DFT results

* Ca5(BO3)3F (Cm): diffusion Monte Carlo on cohesion (with LDA's fixed nodes) E_coh (DMC) 6.21 eV per atom
* Ba3CaBiTe2Br (Immm): PET-OMat-S (machine-learned potential) heat of formation -1.57 eV per atom